Calculated properties

formula  symmetry  functional  remark  result
hexagonal hafnium chromium nitride (HfCrN2)  P-6, #174  DFT (PBEsol)  not the ground state; doubtful  unit cell volume (12 atoms) 124.4 Å³
orthorhombic intermetallic TiW  Cmmm, #65  SevenNet-l3i5 (machine-learned potential)  -  unit cell volume 64.87 Å³; number of formula units Z 2; volume per atom 16.22 Å³
triclinic Be2Zn4Se4STe  P1, #1  DFT (PBEsol)  -  unit cell volume 249.1 Å³; number of formula units Z 1; volume per atom 20.76 Å³
tetragonal MgIn2GeN4  I-42m, #121  r2SCAN meta-GGA  -  unit cell volume 217.9 Å³; number of formula units Z 2
Mg3In2F8  C2/m  r²SCAN+rVV10  -  unit cell volume 420.7 Å³; number of atoms in the cell 26
trigonal gallium aluminum fluoride (GaAl2F9)  P-3m1, #164  PET-MAD-S 1.6 (machine-learned potential)  -  unit cell volume (12 atoms) 146.2 Å³; volume per atom 12.18 Å³
cubic intermetallic LiAgAuSn  F-43m, #216  DFT (PBEsol)  -  unit cell volume 280.6 Å³; number of atoms in the cell 16
SnSi3O8  Pmmm  AM05  -  unit cell volume 108.0 Å³; number of formula units Z 1; volume per atom 9.002 Å³